{"formula": "monoclinic K₇Fe₄Te₈", "sg": "Cc", "xc": "r²SCAN+rVV10", "ΔE_hull [meV per atom]": 0.0, "E_coh [eV per atom]": 3.24, "D_calc [g/cm^3]": 3.96, "E_form (SOC) [eV per atom]": -0.801}